DFT results

Within r2SCAN meta-GGA, NiBa$_{2}$C$_{2}$ (space group P$\bar{3}$m1, No. 164) is found to have a Ni NQCC (absolute value) of 29.6 MHz, a highest nuclear quadrupole resonance frequency of nickel of 14.8 MHz, a V$_{zz}$ at the C nucleus of -4.37 ×10²¹ V/m² and an electric field gradient asymmetry η at the carbon nucleus of 0.00.
Within r²SCAN+rVV10, a film of ScAl$_{3}$(100) (Pm$\bar{3}$m) on FeGa$_{3}$(001) (P4$_{2}$/mnm) (remark: this method failed a lab check: work of separation) is found to have a work per unit area to separate the interface into two free surfaces of 2.13 J/m2.
Within r2SCAN meta-GGA, SnNi$_{5}$ (space group R32, No. 155) is found to have a frequency of the lowest Γ-point optical mode (negative values denote imaginary frequencies) of 111.9 cm-1.
Within HSE06 + spin-orbit coupling, mobile electrons in GaInN$_{2}$ (space group Pmc2$_{1}$, No. 26) is found to have a Seebeck coefficient (1e+18 cm⁻³ doping, 900 K) of -388 uV/K, a Seebeck coefficient (1e+19 cm⁻³ doping, 900 K) of -201 uV/K and a Seebeck coefficient (1e+20 cm⁻³ doping, 900 K) of -70 uV/K.
Within r2SCAN meta-GGA, TiZrO$_{4}$ (space group P1, No. 1) is found to have a position of the strongest Raman peak of 165 cm-1, an area % of the strongest Raman peak of 5, a Raman scattering efficiency S of the strongest mode of 130 ×10⁻⁹ per cm per sr, a total Raman scattering efficiency S of 2600 ×10⁻⁹ per cm per sr and a ⟨ε$_{∞}$⟩ of 5.57.
Ag4Br3Cl (space group Pmmn) was studied in HSE06 hybrid DFT, where its calculated energy gap equals 2.4 eV.
BiIn$_{2}$SbS$_{2}$ (space group Cm, No. 8) (-3% uniaxial strain along [010]) was studied in r²SCAN+D3(BJ), where its strain energy per atom equals 5.233 meV atom⁻¹ and its axial stress under uniaxial loading (tensile positive) equals -1.927 GPa.
Within r2SCAN meta-GGA, BiZr$_{5}$ (space group Cmmm, No. 65) is found to have an average volume per atom of 23 Å3/atom.
HfWS2Te2 (space group P-6m2) was studied in DFT-LDA, where its frequency of the lowest Γ-point optical mode (negative values denote imaginary frequencies) equals 25.68 cm-1.
Within r2SCAN meta-GGA, the (0001) surface of Sn$_{4}$LiSe$_{8}$ (space group R3m, No. 160) is found to have a γ$_{surf}$ of 0.1 J/m2.
ZnMgLaGe$_{2}$ (space group I$\bar{4}$m2, No. 119) was studied in r2SCAN meta-GGA, where its V$_{zz}$ at the Ge nucleus equals 11.4 ×10²¹ V/m², its electric field gradient asymmetry η at the germanium nucleus equals 0.89, its Ge NQCC (absolute value) equals 54.0 MHz and its highest nuclear quadrupole resonance frequency of germanium equals 8.40 MHz.
Sb vacancy in Sr3Ga3SbSi2O14 (space group P321) was studied in r²SCAN with HSE06 band edges, where its unpaired electron count at charge -5 equals 0.00.
Co$_{6}$BPb$_{2}$ (space group P$\bar{6}$2m, No. 189) was studied in DFT (PBEsol), where its average volume per atom equals 13 Å3/atom.
Samarium at the mercury position (Sm$_\text{Hg}$) in AlHg$_{2}$CuS$_{4}$ (space group I$\bar{4}$, No. 82) (site 2c at 0 0.5 0.25, in the growth that favours it most) was studied in r²SCAN with HSE06 band edges, where its formation energy (charge +1, Fermi level at VBM) equals 0.21 eV, its formation energy (charge 0, Fermi level at VBM) equals 1.54 eV and its formation energy (charge -1, Fermi level at VBM) equals 3.59 eV.
Within r²SCAN+U, Mo$_{4}$Sr$_{3}$BaO$_{12}$ (space group P4/nmm, No. 129) is found to have a valence band effective density of states N$_{v}$ at 300 K of 1.1e+20 per cm³, a spacing between the uppermost valence band and the next one of like spin of 0.00 eV and a depth of the opposite-spin valence-band top below the VBM of 0.02 eV.
Within HSE06 + spin-orbit coupling, GaAsSb (93.75% Sb)/InAsSb (6.25% Sb) grown on GaSb(110) is found to have a conduction-band offset (InAs$_{0.9375}$Sb$_{0.0625}$ minus GaAs$_{0.0625}$Sb$_{0.9375}$) of -0.781 eV, a valence-band offset (GaAs$_{0.0625}$Sb$_{0.9375}$ minus InAs$_{0.9375}$Sb$_{0.0625}$) of 0.509 eV, a calculated band gap of GaAs$_{0.0625}$Sb$_{0.9375}$ of 0.481 eV and a calculated band gap of InAs$_{0.9375}$Sb$_{0.0625}$ of 0.209 eV.
C40 CrSi2 (space group P6222) was studied in PBEsol+DMFT at 600 K with a fixed double counting, where its minimum of the magnetic-ion character at the VBM and at the CBM (DMFT, 0 if gapless or if the gap is set by a wide band) equals 0.00 %.
Al$_{2}$Ni (space group Fm$\bar{3}$m, No. 225) was studied in r2SCAN meta-GGA, where its density equals 4.17 g/cc and its DOS(E$_{F}$) equals 0.414 per eV per atom.
A neutral magnesium vacancy (V$_\text{Mg}$) (next to 2 Al, 8 Mg and 2 Zn) in AlZnMg$_{6}$ (space group C2/m, No. 12) (32-atom cell) was studied in r2SCAN meta-GGA, where its electronic DOS in a window of about ±0.4 eV centered on the Fermi energy equals 0.364 states/eV per atom.
a film of VH$_{2}$(110) (Fm$\bar{3}$m) on KN$_{3}$(001) (I4/mcm) was studied in r²SCAN+rVV10 with HSE06 band edges (remark: this method failed a lab check: a barrier's change between two metals on one substrate), where its Schottky barrier Φ$_{n}$ equals 3.39 eV and its Schottky barrier Φ$_{p}$ equals 2.13 eV.
Zr$_{2}$Ge$_{3}$ (space group Pmmn, No. 59) was studied in r2SCAN meta-GGA, where its shear modulus G equals 69 GPa and its Young's modulus equals 175 GPa.
Within r²SCAN and r²SCAN+rVV10, GaInMgSe$_{4}$ (space group I$\bar{4}$, No. 82) is found to have a clamped-ion dielectric permittivity ε(∞) of 5.80, an ε$_{0}$ − ε$_{∞}$ of 2.98, a n of 2.41, a birefringence Δn of 0.051, a sub-gap reflectivity R of 0.171 and an α$_{e}$ of 27.7 Å³ per formula unit.
The (10-11) surface of Zr2TiC3 (space group P-3m1) (ending in Zr over C and Zr and, on the other side, ending in C over Ti) was studied in r2SCAN meta-GGA, where its mean surface energy γ equals 2.39 J/m2 and its mean tensile surface stress averaged over in-plane directions equals 0.1 N/m.
TaPd2Pt8 (space group C2/m) was studied in r2SCAN meta-GGA, where its V$_{zz}$ at the Ta nucleus equals -4.67 ×10²¹ V/m², its electric field gradient asymmetry η at the tantalum nucleus equals 0.22, its Ta NQCC (absolute value) equals 358 MHz, its highest nuclear quadrupole resonance frequency of tantalum equals 76.4 MHz and its V$_{zz}$ at the Pd nucleus equals 1.16 ×10²¹ V/m².